## KSrTaO4 (space group I4mm)
DFT-r2SCAN results
high-frequency dielectric constant ε_∞ (r2SCAN): 3.86

## lithium bisulfate (space group P1)
DFT-r2SCAN results
high-frequency dielectric constant ε_∞ (r2SCAN): 2.10

## Mg9Se8I2 (space group P-3m1)
DFT-r2SCAN results
high-frequency dielectric constant ε_∞ (r2SCAN): 5.44

## Ca2PbI6 (space group P-31m)
DFT-r2SCAN results
high-frequency dielectric constant ε_∞ (r2SCAN): 4.23

## BiRhTe (space group P213)
DFT-r2SCAN results
high-frequency dielectric constant ε_∞ (r2SCAN): 32.11

## ordered LaGa0.5Al0.5O3 (space group P21/c)
DFT-r2SCAN results
high-frequency dielectric constant ε_∞ (r2SCAN): 4.50

## ordered K0.5Na0.5TlCl3 (space group R3)
DFT-r2SCAN results
high-frequency dielectric constant ε_∞ (r2SCAN): 3.25

## Na2PtH6 (space group Fm-3m)
DFT-r2SCAN results
high-frequency dielectric constant ε_∞ (r2SCAN): 3.13

## half-Heusler HfPtSn
DFT-r2SCAN results
high-frequency dielectric constant ε_∞ (r2SCAN): 14.74

## orthorhombic CsAgCl2
DFT-r2SCAN results
high-frequency dielectric constant ε_∞ (r2SCAN): 3.18

## ordered NbBr3.5Cl0.5 (space group Cc)
DFT-r2SCAN results
high-frequency dielectric constant ε_∞ (r2SCAN): 5.96

## BaMg3S4 (space group Pm)
DFT-r2SCAN results
high-frequency dielectric constant ε_∞ (r2SCAN): 3.91

## Ag2CdGeO4 (space group Pmn21)
DFT-r2SCAN results
high-frequency dielectric constant ε_∞ (r2SCAN): 5.27

## K3CaHP2O8 (space group C2/m)
DFT-r2SCAN results
high-frequency dielectric constant ε_∞ (r2SCAN): 2.47

## TcSeS (space group F-43m)
DFT-r2SCAN results
high-frequency dielectric constant ε_∞ (r2SCAN): 17.08

## ordered CsMg0.5Hg0.5F3 (space group Fm-3m)
DFT-r2SCAN results
high-frequency dielectric constant ε_∞ (r2SCAN): 2.57

## RbBiW2O8 (space group C2/c)
DFT-r2SCAN results
high-frequency dielectric constant ε_∞ (r2SCAN): 4.92

## lithium azide (space group C2/m)
DFT-r2SCAN results
high-frequency dielectric constant ε_∞ (r2SCAN): 2.76

## Sr3Nb6Si4O26 (space group P31m)
DFT-r2SCAN results
high-frequency dielectric constant ε_∞ (r2SCAN): 3.98

## Na2H2S3O10F2 (space group P2/c)
DFT-r2SCAN results
high-frequency dielectric constant ε_∞ (r2SCAN): 2.09

## Ba2ScAlTe5 (space group Cmc21)
DFT-r2SCAN results
high-frequency dielectric constant ε_∞ (r2SCAN): 7.19

## K3S3Cl (space group Ama2)
DFT-r2SCAN results
high-frequency dielectric constant ε_∞ (r2SCAN): 2.92

## Sr(SCN)2 (space group C2/c)
DFT-r2SCAN results
high-frequency dielectric constant ε_∞ (r2SCAN): 3.24

## ordered Cs0.5Na0.5AsO3 (space group C2)
DFT-r2SCAN results
high-frequency dielectric constant ε_∞ (r2SCAN): 2.41